Simulation summary

MoF<sub>3</sub> (R-3c) / r²SCAN with the gap of HSE06, with independent particles / k (film, λ = 365 nm): 0.00 / thin-film refractive index (n) at λ = 365 nm: 1.77
Ni<sub>4</sub>TiGeO<sub>8</sub> (F-43m) / r²SCAN+U with the gap of HSE06, with independent particles / k (film, λ = 365 nm): 0.00 / thin-film refractive index (n) at λ = 365 nm: 2.23